triclinic RbHTeO3 (space group P1) / DFT-PBEsol / volume per atom: 18.4 Å³/atom